Calculations on rhombohedral Sr₆CaSn(BO₃)₆ (space group R3̄, rhombohedral) with HSE yield a unit-cell volume (hexagonal axes) of 1220 Å³ and a number of atoms in the cell of 96.
With r²SCAN+D3(BJ), we obtain for hexagonal WSTe (space group P6₃mc, hexagonal) a unit-cell volume of 127.3 Å³ and a number of formula units Z of 2.
Calculations on monoclinic HfTiSe₄ (space group Pc, monoclinic) with LDA yield a unit-cell volume of 248.6 Å³, a number of formula units Z of 2 and a volume per atom of 20.72 Å³.
Calculations on hexagonal IrCo₅ (space group P6̄2m, hexagonal) with HSE12 yield a unit-cell volume (6 atoms) of 77.91 Å³.
Calculations on orthorhombic ZrCoAl₂ (space group Pnma, orthorhombic) with r²SCAN yield a unit-cell volume (32 atoms) of 498.6 Å³.
With r²SCAN+U, we obtain for orthorhombic CaYNiF₇ (space group Pnma, orthorhombic) a unit-cell volume of 539.2 Å³, a number of atoms in the cell of 40 and a volume per atom of 13.48 Å³.
With SG4, we obtain for tetragonal PbSn₄SeTe₄ (space group I4mm, tetragonal) a unit-cell volume (20 atoms) of 604.9 Å³ and a volume per atom of 30.25 Å³.
Calculations on tetragonal TaMoN (space group I4̄m2, tetragonal) with GGA-PBEsol yield a unit-cell volume of 148.1 Å³, a number of formula units Z of 4 and a volume per atom of 12.34 Å³.